When hexagonal Y₃Ge₅ [P-62c, hexagonal] is calculated with r²SCAN, the closest Ge–Ge contact distance is 2.55 Å and the dNN(Y–Ge) is 2.95 Å.

We ran r²SCAN on MnFeB [Cmcm] and found that its closest B–B contact distance is 1.78 Å, its dNN(Mn–B) is 2.15 Å and its dNN(Fe–B) is 2.18 Å.

When Nb₃Ni₄Ge₄ [Immm, orthorhombic] is calculated with r²SCAN, the dNN(Ni–Ge) is 2.30 Å and the dNN(Nb–Ge) is 2.69 Å.

When Zr2CoNi3Si4 [P-4m2] is calculated with r²SCAN, the dNN(Ni–Si) is 2.22 Å, the dNN(Co–Si) is 2.27 Å and the dNN(Zr–Si) is 2.90 Å.

We ran r²SCAN on CaCo₂RhSi₂ [Imma, orthorhombic] and found that its dNN(Co–Si) is 2.25 Å, its dNN(Rh–Si) is 2.44 Å and its dNN(Ca–Rh) is 3.01 Å.

We ran r2SCAN+rVV10 on SrC18 [P-62m] and found that its closest C–C contact distance is 1.42 Å and its dNN(Sr–C) is 2.89 Å.

When PbGa₂ZrCl₈ [P2/m, monoclinic] is calculated with r2SCAN+rVV10, the dNN(Zr–Cl) is 2.42 Å, the dNN(Ga–Cl) is 2.72 Å and the dNN(Pb–Cl) is 2.85 Å.

When Tl₂Y₂ZrSe₆ [C2/m, monoclinic] is calculated with r2SCAN+rVV10, the dNN(Zr–Se) is 2.71 Å, the dNN(Y–Se) is 2.85 Å and the dNN(Tl–Se) is 3.23 Å.

We ran r2SCAN+U on U3F12·H2O [Cm] and found that its dNN(O–H) is 0.97 Å, its dNN(H–F) is 1.84 Å and its dNN(U–F) is 2.22 Å.

We ran r²SCAN on MgNi₃Si₆ [R-3m, rhombohedral] and found that its dNN(Ni–Si) is 2.28 Å and its dNN(Mg–Ni) is 2.66 Å.

When Ba₂Au₃Al₄Si [P-4m2, tetragonal] is calculated with r²SCAN, the dNN(Au–Al) is 2.65 Å, the dNN(Al–Si) is 2.66 Å and the dNN(Ba–Al) is 3.48 Å.

When LaAuIn5 [P4/mmm] is calculated with r²SCAN, the dNN(Au–In) is 2.87 Å, the closest In–In contact distance is 3.10 Å and the dNN(La–In) is 3.32 Å.

When SrNi₃Zn₆ [R3m, rhombohedral] is calculated with r²SCAN, the dNN(Ni–Zn) is 2.36 Å and the dNN(Sr–Ni) is 2.75 Å.

We ran r²SCAN on Y₄CuPSe₂ [P2/m, monoclinic] and found that its dNN(Y–P) is 2.80 Å, its dNN(Y–Cu) is 2.82 Å and its dNN(Y–Se) is 2.91 Å.

We ran r²SCAN on YSc₃Ga₄ [P4/mmm, tetragonal] and found that its dNN(Sc–Ga) is 2.90 Å and its dNN(Y–Ga) is 2.99 Å.

When C9H15ClN2O3 [P21] is calculated with r2SCAN+rVV10, the dNN(H–O) is 0.98 Å, the dNN(H–N) is 1.02 Å, the dNN(C–H) is 1.08 Å, the dNN(C–O) is 1.23 Å, the closest C–C contact distance is 1.39 Å and the dNN(H–Cl) is 2.07 Å.

When NaEuTl₂ [Fm-3m, cubic] is calculated with r²SCAN, the dNN(Eu–Tl) is 3.33 Å and the dNN(Na–Tl) is 3.33 Å.

When Cu₃PSe₂S₂ [Pmn2₁, orthorhombic] is calculated with r²SCAN, the dNN(P–S) is 2.12 Å, the dNN(P–Se) is 2.24 Å and the dNN(Cu–S) is 2.25 Å.

We ran r2SCAN+rVV10 on CuMnSnTe₃ [P2₁/m, monoclinic] and found that its closest Cu–Cu contact distance is 2.45 Å, its dNN(Cu–Te) is 2.56 Å, its dNN(Mn–Te) is 2.77 Å and its dNN(Sn–Te) is 3.01 Å.

When La₈Cu₇O₁₉ [C2/c, monoclinic] is calculated with r2SCAN+U, the dNN(Cu–O) is 1.88 Å and the dNN(La–O) is 2.35 Å.

When Rb₂KEuCl₆ [R-3m, rhombohedral] is calculated with r2SCAN+rVV10, the dNN(Eu–Cl) is 2.67 Å, the dNN(K–Cl) is 3.00 Å and the dNN(Rb–Cl) is 3.38 Å.

We ran r²SCAN on BaAgGe₂ [Cmcm, orthorhombic] and found that its closest Ge–Ge contact distance is 2.58 Å, its dNN(Ag–Ge) is 2.64 Å and its dNN(Ba–Ge) is 3.47 Å.

We ran r2SCAN+rVV10 on RbCaErBr₆ [P-31c, trigonal] and found that its dNN(Er–Br) is 2.77 Å, its dNN(Ca–Br) is 2.88 Å and its dNN(Rb–Br) is 3.37 Å.

We ran r²SCAN on HfZr₂Sn [P4/mmm, tetragonal] and found that its dNN(Hf–Sn) is 3.13 Å and its closest Zr–Zr contact distance is 3.13 Å.

We ran r²SCAN on BaIn₄Sn₂ [Cmmm, orthorhombic] and found that its closest Sn–Sn contact distance is 2.90 Å, its dNN(In–Sn) is 3.08 Å and its dNN(Ba–Sn) is 3.85 Å.

We ran r²SCAN on Pu2Zr2O7 [Fd-3m] and found that its dNN(Zr–O) is 2.09 Å and its dNN(Pu–O) is 2.31 Å.

We ran r²SCAN on Ce₅Ru₁₉P₁₂ [P-62m, hexagonal] and found that its dNN(Ru–P) is 2.26 Å and its dNN(Ce–P) is 2.99 Å.

We ran r²SCAN on Ba₂MnZn₂As₂O₂ [I4/mmm, tetragonal] and found that its dNN(Mn–O) is 2.11 Å, its dNN(Zn–As) is 2.57 Å and its dNN(Ba–O) is 2.76 Å.

We ran r2SCAN+U on Fe5O7F3 [Pmn21] and found that its dNN(Fe–O) is 1.86 Å and its dNN(Fe–F) is 2.06 Å.

We ran r2SCAN+U on MgFe₄P₁₂O₃₆ [P1, triclinic] and found that its dNN(P–O) is 1.47 Å, its dNN(Fe–O) is 1.98 Å and its dNN(Mg–O) is 2.06 Å.

We ran r²SCAN on La₃Bi₃O₁₁ [Pn-3, cubic] and found that its dNN(Bi–O) is 2.15 Å and its dNN(La–O) is 2.35 Å.

We ran r²SCAN on TiSb2 [I4/mcm] and found that its closest Sb–Sb contact distance is 2.87 Å and its closest Ti–Ti contact distance is 2.90 Å.